Ni<sub>3</sub>PtN (space group Pm-3m, No. 221) by r2SCAN => ratio of absorption cross-section to particle volume for a small sphere suspended in water at wavelengths of 400 to 700 nm 20 μm²/μm³, ratio of absorption cross-section to particle volume for a small sphere suspended in water at wavelengths of 700 to 1350 nm 5.2 μm²/μm³
amorphous Ga71Si29 oxide by r2SCAN with HSE06's shift (remark: a learned potential made the glass) => theoretical Tauc optical gap 3.996 eV, optical constant n at 633 nm 1.739